At the GGA-PBEsol level, rutile-type TeO₂ (remark: doubtful) shows a unit-cell volume of 86.32 Å³, a number of atoms in the cell of 6 and a volume per atom of 14.39 Å³. According to r2SCAN meta-GGA, SrBiPtO₆ in P312 has a unit cell volume of 135.6 Å³ and a number of atoms in the cell of 9. According to GGA-PBE, Hf3N4 in Fd-3m has a unit cell volume of 744.8 Å³ and a number of atoms in the cell of 56. According to GGA-PBEsol, HfPt2Au in I4/mmm has a volume of the conventional unit cell (8 atoms) of 130.8 Å³. According to HSE06 hybrid DFT, Ca₄Ag₃AuSb₄ in Imm2 has a unit cell volume of 621.6 Å³ and a number of formula units Z of 2. According to PET-MAD-S 1.6 (machine-learned potential), Sc₂InAl₂N₅ in R3̄m has a cell volume V (hexagonal axes) of 309.4 Å³ and a number of formula units Z of 3. At the mBEEF level, Mg₂Ti₄CN in P3̄m1 shows a unit cell volume (Z = 1) of 118.9 Å³. According to GGA-PBE, Ga₃AlP₂As₂ in Amm2 has a volume of the conventional unit cell of 355.4 Å³ and a number of formula units Z of 2. According to r2SCAN meta-GGA, PaZr in Pnma has a volume of the conventional unit cell (8 atoms) of 191.1 Å³ and a volume per atom of 23.89 Å³. According to SevenNet-0 (machine-learned potential), RhCo in Pmmn has a cell volume (Z = 2) of 50.77 Å³. At the r2SCAN meta-GGA level, ZnBe₂S₃ in Fdd2 shows a volume of the unit cell (96 atoms) of 1536 Å³. At the HSE06 hybrid DFT level, Ca₂LaInCu₂Se₆ in Pm shows a volume of the unit cell (12 atoms) of 296.3 Å³.